DFT-r2SCAN predicts that BaAl2Te4 [Cccm] has a minimum optical phonon frequency ω_min at the Γ point (imaginary modes negative) of 30.21 cm⁻¹, a mean κ_lat (T = 300 K) of 1.599 W/(m·K) and an average κ_L at 300 K (isotopically pure) of 1.616 W/(m·K). MACE-MPA-0 (machine-learned potential) predicts that Au4CoGa [Cmmm] has a minimum optical phonon frequency ω_min at the Γ point (imaginary modes negative) of 52.02 cm⁻¹. r2SCAN+D3(BJ) gives AgYTe2 [R3m] a minimum optical phonon frequency ω_min at the Γ point (imaginary modes negative) of 21.64 cm⁻¹. DFT-HSE06 predicts that LaSc2NO2 [P-3m1] has a minimum optical phonon frequency ω_min at the Γ point (imaginary modes negative) of 126.9 cm⁻¹. PET-OMat-S (machine-learned potential) predicts that Pd2Ga2Al [P-3m1] has a minimum optical phonon frequency ω_min at the Γ point (imaginary modes negative) of 99.71 cm⁻¹. r2SCAN+D3(BJ) gives HI3 [P21/m] a minimum optical phonon frequency ω_min at the Γ point (imaginary modes negative) of -252.4 cm⁻¹, an onset energy of strong light absorption (abs. coeff. 10/μm) of 2.124 eV, an optical reflectivity at a wavelength of 589 nm of 22.68 %, an optical constant n at 589 nm of 2.741, an Im(ñ) at 589 nm of 0.430 and an optical constant n at 193 nm of 2.155. DFT-HSE06 gives Al3TiRh4 [P4/mmm] a minimum optical phonon frequency ω_min at the Γ point (imaginary modes negative) of 132.4 cm⁻¹. EAM (force field) predicts that Fe2Pt2Al [C2/m] has a minimum optical phonon frequency ω_min at the Γ point (imaginary modes negative) of 93.12 cm⁻¹. DFT-PBEsol predicts that ordered In0.375Ga0.625N [P3m1] has a minimum optical phonon frequency ω_min at the Γ point (imaginary modes negative) of 42.21 cm⁻¹, a mean κ_lat (T = 300 K) of 56.88 W/(m·K), a 300 K lattice thermal conductivity (LTC) transverse to the c axis of 70.62 W/(m·K), a κ_L along the c axis at 300 K of 29.41 W/(m·K) and an average κ_L at 300 K (isotopically pure) of 61.07 W/(m·K). r2SCAN+D3(BJ) gives InGa7Se6S2 [P3m1] (-2% strain applied along the [11-20] axis) a minimum optical phonon frequency ω_min at the Γ point (imaginary modes negative) of 11.72 cm⁻¹. Experiment gives Ba3P2O8 (R-3m) a refractive index of 1.514 (at 589 nm, least principal value). DFT-PBEsol gives Ba3P2O8 [R-3m] a minimum optical phonon frequency ω_min at the Γ point (imaginary modes negative) of 59.57 cm⁻¹, a mean clamped-ion dielectric constant of 3.384, a polarization-averaged long-wavelength refractive index of 1.839 and a birefringence (n_e − n_o) of -0.004. PET-OMat-S (machine-learned potential) gives CaLuRh2 [P4/mmm] a minimum optical phonon frequency ω_min at the Γ point (imaginary modes negative) of 94.56 cm⁻¹. PET-OMAD-S (machine-learned potential) predicts that Sn5SSe2Te2 [R3m] (on the lattice of Ge5SSe2Te2) has a minimum optical phonon frequency ω_min at the Γ point (imaginary modes negative) of 56.20 cm⁻¹. SevenNet-0 (machine-learned potential) predicts that NiIn4Cu2 [I4/mmm] has a minimum optical phonon frequency ω_min at the Γ point (imaginary modes negative) of -53.01 cm⁻¹. PET-OMAD-S (machine-learned potential) predicts that InGaPSb [Pmm2] has a minimum optical phonon frequency ω_min at the Γ point (imaginary modes negative) of 29.61 cm⁻¹. DFT (LDA) gives RbZrBr3 [P63/mmc] a minimum optical phonon frequency ω_min at the Γ point (imaginary modes negative) of -33.85 cm⁻¹.